With r2SCAN+rVV10, we obtain for NdBi2 in Cmce (remark: 4f moments left out) a total magnetic moment of 0.00 μB per formula unit.
With r²SCAN, we obtain for LaRh<sub>4</sub>Pb<sub>12</sub> in #204 a net magnetic moment of 0.00 μB/formula unit.
Calculations on La<sub>5</sub>Fe<sub>2</sub>Ga in #140 with r²SCAN yield a M<sub>tot</sub> per f.u. of 0.00 Bohr magnetons.
Calculations on Ni<sub>2</sub>Cu<sub>13</sub>Sb<sub>12</sub> in #5 with PBE yield a net magnetic moment of 0.00 μB per formula unit.
With r2SCAN+rVV10, we obtain for LaBiS<sub>3</sub> in #11 a total magnetic moment of 0.00 μB/formula unit.
Calculations on Li<sub>11</sub>MoTc<sub>9</sub>O<sub>40</sub> in #38 with r²SCAN yield a net moment of 0.00 μB/formula unit.
Calculations on Pd2VO6 in P42/mnm with r²SCAN yield a magnetic moment of 0.00 μB/formula unit.
Calculations on Y<sub>4</sub>MnGa<sub>12</sub> in #229 with r²SCAN yield a magnetic moment of 2.45 μB/formula unit.
With PBE+D3, we obtain for Cr<sub>5</sub>Ge<sub>3</sub> in #140 (remark: in its own antiferromagnetic order) a magnetic moment per formula unit of 0.00 μB.
With PBE, we obtain for LuAuSe<sub>2</sub> in #58 a magnetic moment of 0.00 μB/formula unit.
With LDA, we obtain for VMoF<sub>6</sub> in #148 a total spin moment per formula unit of 5.00 μB.
With r²SCAN, we obtain for Ti<sub>2</sub>VGa in #225 a net magnetic moment of 1.63 μB per formula unit.
With r2SCAN+U, we obtain for KNi<sub>2</sub>AlO<sub>6</sub> in #148 a net moment per formula unit of 0.00 μB.
With r2SCAN+rVV10, we obtain for Cr<sub>2</sub>Te<sub>2</sub>I in #62 a net moment of 7.0 μB/formula unit.
With r²SCAN, we obtain for Sr6N3HBr2 in P-3m1 a total magnetic moment per formula unit of 0.00 μB.
With HSE06, we obtain for ScHf<sub>4</sub>TaO<sub>12</sub> in #35 a net moment of 0.00 μB/formula unit.
With r²SCAN, we obtain for La<sub>2</sub>Be<sub>2</sub>GeSi in #187 a M<sub>tot</sub> per f.u. of 1.42 Bohr magnetons.
With r²SCAN, we obtain for HoIr<sub>2</sub>P<sub>2</sub> in #164 (remark: 4f moments left out) a total spin moment of 0.00 μB per formula unit.
Calculations on RbNbO3 in P4mm with HSEsol yield a magnetic moment of 0.00 μB per formula unit.
Calculations on NaEuAsS4 in Ama2 with r²SCAN yield a magnetic moment of 0.00 μB per formula unit.
With r²SCAN, we obtain for EuRhIr in #74 a total spin moment per formula unit of 6.2 μB.
With PBEsol, we obtain for NiFe in #51 a net magnetic moment of 3.16 μB/formula unit.
With r2SCAN+D4, we obtain for P<sub>2</sub>IBrCl<sub>6</sub> in #8 a total spin moment per formula unit of 0.00 μB.
Calculations on TiWPd<sub>6</sub> in #194 with r²SCAN yield a total spin moment of 0.01 μB per formula unit.
With r2SCAN+rVV10, we obtain for Mg<sub>2</sub>BiI in #156 a net moment of 0.00 μB/formula unit.
With r²SCAN, we obtain for NaLiSr<sub>2</sub>H<sub>6</sub> in #14 a net moment of 0.00 μB/formula unit.
With r²SCAN, we obtain for Zr<sub>5</sub>Al<sub>3</sub>N in #193 a total magnetic moment of 0.00 μB per formula unit.
With optB88-vdW, we obtain for Co<sub>2</sub>PdPt in #11 (remark: another spin order may be lower) a magnetic moment of 4.19 μB/formula unit.
With PBE, we obtain for FeMo in #221 (remark: another spin order may be lower) a total spin moment per formula unit of 1.98 μB.
With LAK, we obtain for FeCoNi in P3m1 (remark: another spin order may be lower) a total magnetic moment per formula unit of 5.36 μB.
Calculations on CuHgH2F6 in P21/c with r2SCAN+U yield a net magnetic moment of 0.00 μB/formula unit.
With PW91, we obtain for HfVS<sub>4</sub> in #164 (remark: another spin order may be lower) a total magnetic moment per formula unit of 1.02 μB.